Computed values

PdKRbBr4 [Pmmm], +2.25% shear, axes [001] and [100] by HSE => computed Eg 2.64 eV
Ga3CuY2 [Pmm2] by r²SCAN => reflectance trough wavelength 400 nm, reflectivity at the bottom of the spectral dip 40 %